DFT results

PBEsol run on RuPdSi2 [P21] finished: cell volume V = 104.9 Å³, number of formula units Z = 2
PET-OMAD-S+D3(BJ) (machine-learned potential) run on Ga8SbP7 [F-43m] finished: cell volume V = 1309 Å³, number of formula units Z = 4
r²SCAN+U run on trititanium pentaoxide (Ti3O5) [Cmc21] finished: cell volume V (Z = 4) = 378.6 Å³
r²SCAN run on CaGe3 [I4/mmm] finished: cell volume V = 665.0 Å³, number of atoms in the cell = 32
r²SCAN run on BeAlZrBO6 [P-1] finished: cell volume V (Z = 2) = 170.4 Å³, volume per atom = 8.520 Å³
r²SCAN run on LiAgPdF6 [P-31c] finished: cell volume V = 235.4 Å³, number of atoms in the cell = 18
r²SCAN+U run on Cu2MgMn2O6 [C2/m] finished: cell volume V (Z = 2) = 252.3 Å³, volume per atom = 11.47 Å³
r²SCAN run on Rb3LiOsO4 [C2/c] finished: cell volume V (36 atoms) = 654.5 Å³
HSEsol run on Y5B [R-3m] finished: cell volume V (hexagonal axes, 18 atoms) = 510.7 Å³
r²SCAN run on Cs3Rb2CuBiSb [R3m] finished: cell volume V (hexagonal axes, Z = 3) = 1040 Å³, volume per atom = 43.35 Å³
r²SCAN run on MgB12H9 [Cm] finished: cell volume V (88 atoms) = 1028 Å³, volume per atom = 11.68 Å³
r²SCAN run on NdRh3B2 [P6/mmm] finished: cell volume V (6 atoms) = 80.64 Å³
r²SCAN run on K2YBiSeS3 [Pm] finished: cell volume V (Z = 1) = 219.2 Å³
r²SCAN+rVV10 run on WSTe [R3m] finished: cell volume V (hexagonal axes, 9 atoms) = 194.6 Å³
r²SCAN run on SrCaAgF5 [P4/nmm] finished: cell volume V = 1155 Å³, number of atoms in the cell = 80
PBEsol run on ReB3 [R-3m] finished: cell volume V (hexagonal axes) = 215.4 Å³, number of atoms in the cell = 24
r²SCAN run on Sr2AuGe3 [P6/mmm] finished: cell volume V (12 atoms) = 300.7 Å³
MACE-MPA-0 (machine-learned potential) run on CdPb5S2Se4 [P1] finished: cell volume V (Z = 1) = 343.8 Å³, volume per atom = 28.65 Å³
r²SCAN run on LiMgAlTeO6 [R3] finished: cell volume V (hexagonal axes) = 290.1 Å³, number of atoms in the cell = 30, volume per atom = 9.670 Å³
r²SCAN run on Sc2AsS [P63/mmc] finished: cell volume V = 155.3 Å³, number of formula units Z = 2, volume per atom = 19.41 Å³
revPBE run on VFe [Pm-3m] finished: cell volume V (Z = 1) = 24.65 Å³
PBEsol run on HfNbCN [P-6m2] finished: cell volume V (Z = 1) = 52.93 Å³
r²SCAN run on La2Pd2AsPO2 [P4mm] finished: cell volume V = 146.6 Å³, number of atoms in the cell = 8, volume per atom = 18.33 Å³
PBEsol run on Pb2SSe [Fd-3m] finished: cell volume V = 1726 Å³, number of formula units Z = 16, volume per atom = 26.96 Å³
r²SCAN+rVV10 run on BiInO2F2 [P2/c] finished: cell volume V = 168.0 Å³, number of atoms in the cell = 12, volume per atom = 14.00 Å³
PBE run on Na2BiSbSe4 [Imma] finished: cell volume V (Z = 4) = 859.9 Å³
PBE run on α-cristobalite silicon(IV) oxide finished: cell volume V (Z = 4) = 183.4 Å³, volume per atom = 15.28 Å³
r²SCAN run on NpPt15Al4 [Cmmm] finished: cell volume V = 615.2 Å³, number of atoms in the cell = 40
PBE+D3(BJ) run on LiAgCl2 [R-3m] finished: cell volume V (hexagonal axes) = 225.2 Å³, number of formula units Z = 3
r²SCAN run on MnCu3Zn12 [P4/mmm] finished: cell volume V (Z = 1) = 212.8 Å³, volume per atom = 13.30 Å³
PET-OMAD-S (machine-learned potential) run on Na6ZnSn2 [C2/m] finished: cell volume V = 499.7 Å³, number of formula units Z = 2
r²SCAN run on Tl3Mg2SbS6 [C2/m] finished: cell volume V (24 atoms) = 558.2 Å³, volume per atom = 23.26 Å³